crystal & symmetry & functional & result \\
\hline
BaMg6Zn3 & P21/m & DFT-r2SCAN & mean Bader charge (Ba) 1.11 e; mean Bader charge (Mg) 1.11 e; mean Bader charge (Zn) -2.59 e \\
AuCuIn2 & Amm2 & DFT-r2SCAN & mean Bader charge (Cu) -0.19 e; mean Bader charge (Au) -0.92 e; mean Bader charge (In) 0.55 e \\
P2PdSr & Cmcm & DFT-r2SCAN & mean Bader charge (Sr) 1.43 e; mean Bader charge (Pd) -0.29 e; mean Bader charge (P) -0.57 e \\
Br8CsH2Re & C2/m & r2SCAN+rVV10 & mean Bader charge (Cs) 0.87 e; mean Bader charge (Re) 1.57 e; mean Bader charge (H) 0.22 e; mean Bader charge (Br) -0.36 e \\
B2MgMn2O6 & R-3 & r2SCAN+U & mean Bader charge (Mg) 1.77 e; mean Bader charge (Mn) 1.52 e; mean Bader charge (B) 2.41 e; mean Bader charge (O) -1.61 e \\
zircon thorium orthogermanate & - & DFT-r2SCAN & mean Bader charge (Th) 2.89 e; mean Bader charge (Ge) 2.46 e; mean Bader charge (O) -1.34 e \\
BrCa2ClF2 & P4mm & r2SCAN+rVV10 & mean Bader charge (Ca) 1.65 e; mean Bader charge (Br) -0.78 e; mean Bader charge (Cl) -0.82 e; mean Bader charge (F) -0.85 e \\
Au2PaRb2Te4 & C2/m & r2SCAN+rVV10 & mean Bader charge (Rb) 0.80 e; mean Bader charge (Au) -0.50 e; mean Bader charge (Pa) 1.91 e; mean Bader charge (Te) -0.63 e \\